We ran DFT-r2SCAN on orthorhombic VFe2AlB4 [Pmmm] and found that its width of the hyperbolic range of photon energy is 0.11 eV, its chroma C* is 7, its lightness L* is 77, its redness a* is -3, its yellowness b* is 7 and its least plasma energy over polarisations is 0.90 eV.
When monoclinic Y2PtGe [P21/m] is calculated with DFT-r2SCAN, the width of the hyperbolic range of photon energy is 0.00 eV, the chroma C* is 11, the lightness L* is 77, the redness a* is -3, the yellowness b* is 10 and the least plasma energy over polarisations is 0.99 eV.